Simulation summary

Calculations on K2NaTlAs2 (space group Ibam) with r2SCAN+rVV10 yield a ⟨q_Bader⟩(K) of 0.76 e, a ⟨q_Bader⟩(Na) of 0.79 e, a ⟨q_Bader⟩(Tl) of 0.23 e and a ⟨q_Bader⟩(As) of -1.27 e.

With N12, we obtain for Cd_In (site 1 of 3) in Sr5In3 (space group Fmmm) (1-in-12 replacement) (remark: doubtful: it includes the strain energy of another functional's geometry) an energy of substitution of 0.26 eV.